intermetallic Ir3Co [Imm2], (100) face, 4.0 Å thick | PBEsol+DMFT | electronic heat capacity coefficient 38.552 mJ/(mol K²)
intermetallic Ti6Ru5Ga [Immm] | r2SCAN | convex hull distance ΔE_hull 49 meV atom⁻¹ | cohesive energy per atom 5.94 eV atom⁻¹ | DOS at the Fermi level 0.30 per eV per atom | unrenormalised electronic heat capacity coefficient 8.4 mJ/(mol K²) | volumetric mass density 8.17 g/cm³
Na2Mg(SeO4)2·2H2O [P-1] | r2SCAN | entropy of lattice vibrations at 50 K 27 J/(mol K) | entropy of lattice vibrations at 100 K 93 J/(mol K) | entropy of lattice vibrations at 200 K 224 J/(mol K) | entropy of lattice vibrations at 298 K 334 J/(mol K) | entropy of lattice vibrations at 600 K 578 J/(mol K) | entropy of lattice vibrations at 1000 K 787 J/(mol K)
intermetallic Y5Mg16Cu5 [Cmcm] | r2SCAN | convex hull distance ΔE_hull 0.0 meV atom⁻¹ | cohesive energy per atom 2.74 eV atom⁻¹ | DOS at the Fermi level 0.49 per eV per atom | unrenormalised electronic heat capacity coefficient 30.2 mJ/(mol K²) | volumetric mass density 3.36 g/cm³